[HSE06 with spin-orbit coupling where it matters, at 300 K] ordered Hg₀.₅Cd₀.₅S in Pna2₁, carriers: electrons: m*_DOS,e (HSE06) = 0.12 m₀